{"compound": "Na2MgSc2Te5", "space_group": "P3m1", "method": "r2SCAN+rVV10", "mass that the first step gives off as Te [%]": 16.0}